{"compound": "rhombohedral Al5As2Sb3", "space_group": "No. 166", "method": "r²SCAN", "density [g/cm³]": 5.063, "mean distance to the nearest neighbour [Å]": 2.723, "lattice constant a [Å]": 3.845, "lattice constant c [Å]": 49.95, "mean distance from the Al site to its 6 nearest neighbours [Å]": 2.779}
{"compound": "monoclinic Ba2WPN5", "space_group": "No. 4", "method": "r²SCAN", "density [g/cm³]": 5.88, "energy above competing phases [meV/atom]": 78, "cohesive energy [eV/atom]": 5.31}
{"compound": "LiCu5V2S8", "space_group": "P-42m", "method": "HSE06", "density [g/cm³]": 3.35, "energy above competing phases [meV/atom]": 7}
{"compound": "monoclinic SnGeTe2", "space_group": "No. 6", "method": "r²SCAN+rVV10", "density [g/cm³]": 6.15, "energy above competing phases [meV/atom]": 34, "cohesive energy [eV/atom]": 3.28}
{"compound": "Zr3Re3Si2B", "space_group": "P-62m", "method": "r²SCAN", "density [g/cm³]": 10.90, "energy above competing phases [meV/atom]": 73, "cohesive energy [eV/atom]": 6.86, "states at Fermi level [per eV per atom]": 0.54}
{"compound": "glassy Ge40Sb22Te38", "method": "r²SCAN+rVV10", "remark": "a learned potential made the glass", "density [g/cm³]": 5.667, "Young's modulus [GPa]": 32.256, "mean coordination": 3.077, "mean bond length [Å]": 2.706, "formation energy [eV/atom]": 0.086}
{"compound": "monoclinic LaMoO4Cl (lanthanum chloride molybdate)", "space_group": "No. 14", "method": "r²SCAN", "density [g/cm³]": 4.92, "energy above competing phases [meV/atom]": -33, "cohesive energy [eV/atom]": 5.95}
{"compound": "trigonal InGa3Se6", "space_group": "No. 145", "method": "r²SCAN+rVV10", "density [g/cm³]": 5.15, "energy above competing phases [meV/atom]": 11, "cohesive energy [eV/atom]": 3.48}
{"compound": "orthorhombic Zr2C (dizirconium carbide)", "space_group": "No. 62", "method": "r²SCAN", "density [g/cm³]": 6.21}
{"compound": "Sr4In2Au6Sn7Ge", "space_group": "I-42m", "method": "r²SCAN", "density [g/cm³]": 8.733, "mean distance to the nearest neighbour [Å]": 2.894, "mean distance from Sn to its 4 nearest neighbours [Å]": 2.825, "mean distance from Ge to its 4 nearest neighbours [Å]": 2.716}
{"compound": "hexagonal Ca15B8", "space_group": "No. 189", "system": "spin polarisation off", "method": "r²SCAN", "density [g/cm³]": 1.51, "cohesive energy [eV/atom]": 3.49, "states at Fermi level [per eV per atom]": 0.722}
{"compound": "glassy 19.8B2O3·32.3SiO2·25.1TiO2·22.8ZrO2", "method": "r²SCAN+rVV10", "remark": "a learned potential made the glass", "density [g/cm³]": 3.089, "Young's modulus [GPa]": 68.908, "mean coordination of the cations": 4.343, "mean bond length [Å]": 1.762, "formation energy [eV/atom]": -3.006}
{"compound": "orthorhombic Ti3Sn2O10", "space_group": "No. 35", "method": "r²SCAN", "density [g/cm³]": 5.40, "energy above competing phases [meV/atom]": 36, "cohesive energy [eV/atom]": 5.97}
{"compound": "glassy 42.6Ta2O5·21.3Ga2O3·36.1ZnO", "method": "r²SCAN+rVV10", "remark": "a learned potential made the glass", "density [g/cm³]": 6.93}
{"compound": "melt-quenched amorphous W76Al24", "method": "r²SCAN", "remark": "a learned potential made the glass", "density [g/cm³]": 15.163, "mean coordination": 12.523, "mean bond length [Å]": 2.833, "formation energy [eV/atom]": 0.273}
{"compound": "MnFe4N5", "space_group": "I-4", "method": "r²SCAN", "density [g/cm³]": 5.32, "energy above competing phases [meV/atom]": 36, "cohesive energy [eV/atom]": 4.78, "states at Fermi level [per eV per atom]": 0.27}
{"compound": "rhombohedral NaScGaZr2N5", "space_group": "No. 160", "method": "r²SCAN", "density [g/cm³]": 5.22, "energy above competing phases [meV/atom]": 48, "cohesive energy [eV/atom]": 5.80}
{"compound": "Rb2O", "space_group": "P-3m1", "method": "PBEsol", "density [g/cm³]": 3.119, "mean distance to the nearest neighbour [Å]": 2.729, "lattice constant a [Å]": 4.155, "shortest distance from Rb to another atom [Å]": 2.729, "observed": "Rb2O (fluorite, Fm-3m): density 4.05 g/cm³ (X-ray)"}
{"compound": "Mn2Ge", "space_group": "P63/mmc", "method": "r²SCAN", "density [g/cm³]": 7.01, "energy above competing phases [meV/atom]": 29, "cohesive energy [eV/atom]": 3.60, "states at Fermi level [per eV per atom]": 0.41}
{"compound": "melt-quenched amorphous Co62Zr16B22", "method": "r²SCAN", "remark": "a learned potential made the glass", "density [g/cm³]": 7.83}
{"compound": "glassy 69SnO2·31ZnO", "method": "r²SCAN+rVV10", "remark": "a learned potential made the glass", "density [g/cm³]": 6.31}
{"compound": "tetragonal EuCo2P2", "space_group": "No. 139", "method": "r²SCAN", "density [g/cm³]": 7.15}
{"compound": "glassy 53.8In2O3·30.8ZnO·15.4SnO2", "method": "r²SCAN+rVV10", "remark": "a learned potential made the glass", "density [g/cm³]": 6.63}
{"compound": "glassy 72.1In2O3·19.8ZnO·8.1Al2O3", "method": "r²SCAN+rVV10", "remark": "a learned potential made the glass", "density [g/cm³]": 6.502, "Young's modulus [GPa]": 113.138, "mean coordination of the cations": 5.370, "mean bond length [Å]": 2.115, "formation energy [eV/atom]": -1.891}
{"compound": "monoclinic CuAuTe2", "space_group": "No. 12", "method": "r²SCAN+rVV10", "remark": "elastically unstable", "density [g/cm³]": 8.98}
{"compound": "Co10GaB3", "space_group": "Fm-3m", "method": "r²SCAN", "density [g/cm³]": 8.27, "energy above competing phases [meV/atom]": 64, "cohesive energy [eV/atom]": 4.99, "states at Fermi level [per eV per atom]": 0.92}
{"compound": "cubic pyrochlore calcium pyrotantalate", "method": "r²SCAN", "density [g/cm³]": 6.48, "cohesive energy [eV/atom]": 6.95}
{"compound": "rhombohedral Cu2Cr3TiSe8", "space_group": "No. 166", "method": "r²SCAN", "density [g/cm³]": 5.64, "energy above competing phases [meV/atom]": 2, "cohesive energy [eV/atom]": 3.90, "states at Fermi level [per eV per atom]": 0.31}
{"compound": "tetragonal Mn3Pd", "space_group": "No. 115", "method": "r²SCAN", "density [g/cm³]": 7.61, "energy above competing phases [meV/atom]": 4, "cohesive energy [eV/atom]": 3.71, "states at Fermi level [per eV per atom]": 0.58}
{"compound": "glassy 55.7SiO2·41.2MgO·3.1B2O3", "method": "r²SCAN+rVV10", "remark": "a learned potential made the glass", "density [g/cm³]": 2.57}
{"compound": "rhombohedral CsC4", "space_group": "No. 166", "method": "r²SCAN+rVV10", "density [g/cm³]": 2.65, "energy above competing phases [meV/atom]": 18, "cohesive energy [eV/atom]": 6.39, "states at Fermi level [per eV per atom]": 0.34}
{"compound": "orthorhombic Tb3Fe2Si3", "space_group": "No. 63", "method": "r²SCAN", "density [g/cm³]": 7.35, "energy above competing phases [meV/atom]": 43, "states at Fermi level [per eV per atom]": 0.60}